Computed values

crystal; space group; system; method; remark; energy relative to the P1 order with 100% unlike pairs [meV/atom]
ZnInGaSe3Te; P1; ordering with P1 symmetry, 50% of pairs unlike; PBEsol+U; doubtful: it includes the strain energy of another functional's geometry; 11.04